{"formula": "Bi14O16(SeO4)5", "sg": "C2", "case": "electrons", "xc": "r2SCAN + spin-orbit coupling", "S at carrier concentration 1e+18 cm⁻³ and T = 900 K [uV/K]": -612, "S at carrier concentration 1e+19 cm⁻³ and T = 900 K [uV/K]": -414, "S at carrier concentration 1e+20 cm⁻³ and T = 900 K [uV/K]": -218, "S at carrier concentration 1e+21 cm⁻³ and T = 900 K [uV/K]": -56}